DFT results

## BaPd2Sb2 (I4/mmm)
HSE06 results
density of states within about 0.2 eV of the Fermi level: 0.359 states/eV per atom